Simulation summary

InGaAlAs3 (Cm, monoclinic) by GGA-PBEsol -> volume of the conventional unit cell 294.4 Å³, number of atoms in the cell 12
Nb6RuZn (Pm-3, cubic) by r²SCAN -> volume of the unit cell 135.9 Å³, number of formula units Z 1
Y2S2Se (C2) by MACE-MPA-0+D3(BJ) (machine-learned potential) -> volume of the unit cell 526.4 Å³, number of atoms in the cell 20, volume per atom 26.32 Å³
radium oxide (RaO) (P63/mmc, hexagonal) by HSE06 -> unit cell volume 89.96 Å³, number of formula units Z 2
ZrI3 (Pmmn) by r²SCAN+rVV10 -> cell volume V (16 atoms) 613.9 Å³
Cd2ZnSe3 (P3m1, trigonal) by r²SCAN -> cell volume (6 atoms) 160.4 Å³, volume per atom 26.74 Å³
Ca4As2ClI (R-3m) by mBEEF -> volume of the unit cell (hexagonal axes) 714.5 Å³, number of formula units Z 3
LiAg3Rh2O6 (C2/m, monoclinic) by GGA-PBE -> unit-cell volume (24 atoms) 305.3 Å³
SrMgPt4 (F-43m, cubic) by r²SCAN -> volume of the unit cell 445.9 Å³, number of formula units Z 4, volume per atom 18.58 Å³
TiPd2Zn (Pmmn, orthorhombic) by r²SCAN -> unit-cell volume (Z = 2) 116.6 Å³, volume per atom 14.58 Å³
HgBiAs (Cmcm, orthorhombic) by r²SCAN+rVV10 -> unit-cell volume (Z = 4) 317.0 Å³, volume per atom 26.42 Å³
Cd3SSeTe (P3m1) by r²SCAN -> volume of the conventional unit cell (12 atoms) 356.6 Å³, volume per atom 29.72 Å³